Calculated properties

Within r2SCAN, Na2Er2O(BO3)2 in P21/c (remark: 4f levels left out) is found to have a ΔE_hull of 0.0 meV atom⁻¹ and a crystal density of 5.89 g/cm³.

Within r2SCAN, NiAs-type niobium monosulfide in P6_3/mmc is found to have a main component Vzz of the EFG tensor at Nb of -0.16 ×10²¹ V/m², a ηQ(Nb) of 0.00, an abs(CQ) for Nb of 1.24 MHz, a maximum niobium nuclear quadrupole resonance (NQR) frequency of 0.207 MHz, a main component Vzz of the EFG tensor at S of 2.33 ×10²¹ V/m² and a ηQ(S) of 0.00.

a-In0.57Ga0.33Sn0.1O1.55 was studied in r2SCAN+rVV10 (remark: a learned potential made the glass), where its vibrational specific heat (harmonic, T = 100 K) equals 0.173 J g⁻¹ K⁻¹, its vibrational specific heat (harmonic, T = 150 K) equals 0.253 J g⁻¹ K⁻¹, its vibrational specific heat (harmonic, T = 200 K) equals 0.314 J g⁻¹ K⁻¹, its vibrational specific heat (harmonic, T = 250 K) equals 0.360 J g⁻¹ K⁻¹, its vibrational specific heat (harmonic, T = 300 K) equals 0.393 J g⁻¹ K⁻¹ and its vibrational specific heat (harmonic, T = 400 K) equals 0.434 J g⁻¹ K⁻¹.

Ca2TaVO6 in P21/c was studied in r2SCAN+U (remark: without LO-TO splitting), where its highest optical phonon frequency at Γ equals 817 cm⁻¹.

C10H8N4O2 in P2_1/c was studied in r2SCAN+rVV10 shifted to the HSE06 gap, where its principal refractive index at 589 nm (51° from a) equals 1.52, its refractive index along the b axis at 589 nm equals 2.65 and its refractive index at 589 nm at 34° to the c axis equals 3.06.

Within r2SCAN + spin-orbit coupling, holes in Nb3S5 in P1 (remark: The undoped crystal's own electrons and holes change the coefficient by 10 μV/K or more up to 10²⁰ per cm³ at 300 K, up to 10²⁰ at 600 K and up to 10²¹ at 900 K, and the second set's often at heavier doping and lower temperature too. Those values hang on the overlap, and on giving electrons and holes the same relaxation time. r2SCAN can close a real gap. HSE06 gives these bands no gap) is found to have a maximum PF/τ at 300 K of 4.2 ×10¹⁰ W/(m K² s), a maximum PF/τ at 600 K of 10 ×10¹⁰ W/(m K² s) and a maximum PF/τ at 900 K of 18 ×10¹⁰ W/(m K² s).

Within r2SCAN, CaAu2 in P6_3/mmc is found to have a 11 component of the elastic stiffness tensor in Voigt notation of 116 GPa, a 12 component of the elastic stiffness tensor in Voigt notation of 107 GPa, a 13 component of the elastic stiffness tensor in Voigt notation of 43.5 GPa, a 33 component of the elastic stiffness tensor in Voigt notation of 66.2 GPa and a 44 component of the elastic stiffness tensor in Voigt notation of 22.4 GPa.

Within DSH, La2In2O4I3Br in I4mm is found to have a computed bandgap energy of 1.98 eV.

Se replacing I in HfI4 (hafnium tetraiodide) in C2/c (site 8f at 0.06 0.12 0.62) was studied in r2SCAN+rVV10 with HSE06 band edges, where its transition level ε(0/1+) measured from the VBM equals 0.48 eV, its transition level ε(0/1+) measured down from the CBM equals 2.38 eV, its transition level ε(1-/0) measured from the VBM equals 0.82 eV and its transition level ε(1-/0) measured down from the CBM equals 2.04 eV.

Within r2SCAN, GaAl3N4 in P6_3mc is found to have a crystal density of 4.03 g/cm³, a decomposition energy ΔEd (compound minus competing phases) of 3 meV atom⁻¹ and a cohesive energy (E_coh) of 5.48 eV per atom.

SrSeO4 in P21/c was studied in MS2, where its computed lowest direct bandgap equals 4.32 eV.

Within r2SCAN+rVV10, AgCuInGaTe4 in I-4 (at 300 K) is found to have a κL,a of 3.7 W/(m K), a phonon thermal conductivity along b of 3.7 W/(m K) and a lattice thermal conductivity along the c axis of 3.3 W/(m K).

Within r2SCAN+U, Ba2NpRuO6 in Fm-3m is found to have an ε′(633 nm) of 2.7 and an ε″(633 nm) of 0.32.

CaRhPtSi2 in I-4m2 was studied in r2SCAN, where its ε′(633 nm) equals -5.7 and its ε″(633 nm) equals 15.

Within PBEsol, Zr3O3N2 in P-1 is found to have a computed bandgap energy of 2.25 eV.

Within r2SCAN, Y2BiO5 in P21/c is found to have a ħω_p of 0.76 eV, a root-mean-square Fermi velocity of 2.45 ×10⁵ m/s, an interconnect figure of merit ρλ of 227 ×10⁻¹⁶ Ω m², a minimum plasma frequency of 0.20 eV, a Drude plasma energy (maximum over directions) of 1.28 eV and a figure of merit ρλ along the optimal transport axis of 84.1 ×10⁻¹⁶ Ω m².